Computed values

r2SCAN gives CuPtO3 in Cmmm a cell volume V (20 atoms) of 215.6 Å³.
r2SCAN predicts that triclinic tantalum gold germanide Ta48AuGe15 in P1, triclinic has a cell volume V (Z = 1) of 1108 Å³.
MACE-MPA-0 (machine-learned potential) predicts that rhombohedral aluminum gallium oxide AlGaO3 in R3c, rhombohedral has a cell volume V (hexagonal axes, 30 atoms) of 279.4 Å³ and a volume per atom of 9.312 Å³.
WC predicts that orthorhombic Zn2Mg2SeTe3 in Pmm2, orthorhombic has a cell volume V of 236.3 Å³ and a number of formula units Z of 1.
r2SCAN gives cubic MoNa3O4Cl in P-43m, cubic a cell volume V of 158.8 Å³ and a number of formula units Z of 1.
SevenNet-0 (machine-learned potential) predicts that cubic W-Mn-Fe-Al compound WMnFeAl in F-43m, cubic has a cell volume V of 204.0 Å³ and a number of formula units Z of 4.
r2SCAN+rVV10 predicts that hexagonal yttrium chromium arsenide YCr2As3 in P63/mmc, hexagonal has a cell volume V of 1369 Å³ and a number of formula units Z of 12.
r2SCAN+rVV10 gives orthorhombic calcium iodide CaI2 in Pnnm, orthorhombic a cell volume V of 242.8 Å³, a number of atoms in the cell of 6 and a volume per atom of 40.47 Å³.
r2SCAN gives Sr2HfTiO6 in Amm2 a cell volume V of 262.5 Å³ and a number of formula units Z of 2.
LDA gives orthorhombic Mg-Cd compound Mg2Cd in Cmcm, orthorhombic a cell volume V of 239.9 Å³ and a number of atoms in the cell of 12.
r2SCAN+rVV10 predicts that monoclinic hafnium titanium selenide HfTiSe4 in P2/m, monoclinic has a cell volume V of 142.2 Å³ and a number of atoms in the cell of 6.
r2SCAN+rVV10 gives tetragonal Bi2TmO4Cl in P4/mmm, tetragonal a cell volume V (Z = 1) of 128.8 Å³ and a volume per atom of 16.10 Å³.
r2SCAN gives trigonal calcium zinc oxide Ca2ZnO3 in P-3m1, trigonal a cell volume V of 73.51 Å³ and a number of atoms in the cell of 6.
PET-OMat-S (machine-learned potential) gives monoclinic Al4TeSe2S in Cm, monoclinic a cell volume V (16 atoms) of 402.3 Å³ and a volume per atom of 25.14 Å³.
r2SCAN gives Ni2Al in P-3m1 a cell volume V of 67.32 Å³, a number of formula units Z of 2 and a volume per atom of 11.22 Å³.
r2SCAN gives trigonal Ca-Cu-Zn compound CaCu8Zn3 in P3m1, trigonal a cell volume V of 165.0 Å³ and a number of atoms in the cell of 12.
r2SCAN+rVV10 predicts that monoclinic calcium tantalum niobium nitride Ca4TaNbN6 in C2, monoclinic has a cell volume V (24 atoms) of 365.4 Å³.
PBE gives monoclinic Ge5SnN8 in Pm, monoclinic a cell volume V of 189.8 Å³ and a number of formula units Z of 1.
PBEsol predicts that rhombohedral Ga7P5Sb2 in R3m, rhombohedral has a cell volume V (hexagonal axes, 42 atoms) of 939.5 Å³ and a volume per atom of 22.37 Å³.
rev-vdW-DF2 gives rhombohedral PbSiP2 in R3m, rhombohedral a cell volume V (hexagonal axes, Z = 3) of 314.9 Å³.
PET-OMat (a learned potential that was trained on PBE), at its own relaxed structure and not DFT's predicts that Cr3Si-type V3Ge has a cell volume V of 108.1 Å³ and a number of formula units Z of 2.
r2SCAN gives CdGaAsSe in R3m a cell volume V (hexagonal axes, 12 atoms) of 306.3 Å³.
r2SCAN predicts that Ni2PtSi in P4/mbm has a cell volume V (Z = 2) of 95.60 Å³.
r2SCANh predicts that triclinic Sc7PtPdBi7Sr16O48 in P-1, triclinic has a cell volume V of 1079 Å³ and a number of formula units Z of 1.